First-principles data

Within r²SCAN, Y₅Sb₄Se (Immm, orthorhombic) is found to have a volume of the conventional unit cell of 575.0 Å³ and a number of formula units Z of 2. Within HSE, Lu₂WO₆ (P2₁2₁2₁, orthorhombic) is found to have a volume of the conventional unit cell (Z = 4) of 450.7 Å³ and a volume per atom of 12.52 Å³. TaRu5Al4 (P4/mmm) was studied in r²SCAN, where its volume of the conventional unit cell equals 139.2 Å³ and its number of atoms in the cell equals 10. Within PBEsol+D3(BJ), SrGeSO₆ (P312, trigonal) is found to have a volume of the conventional unit cell of 104.7 Å³, a number of formula units Z of 1 and a volume per atom of 11.63 Å³. ZrSnSe₄ (Imma, orthorhombic) was studied in MACE-MPA-0 (machine-learned potential), where its volume of the conventional unit cell (Z = 4) equals 677.1 Å³. wurtzite CdS (P63mc) was studied in GGA-PBEsol, where its volume of the conventional unit cell (4 atoms) equals 98.47 Å³ and its volume per atom equals 24.62 Å³. Within r²SCAN, monoclinic ZrO2 (P21/c) is found to have a volume of the conventional unit cell (Z = 4) of 141.6 Å³ and a volume per atom of 11.80 Å³. Within r²SCAN, CaCuSb₂ (P4/nmm, tetragonal) is found to have a volume of the conventional unit cell of 192.6 Å³ and a number of formula units Z of 2.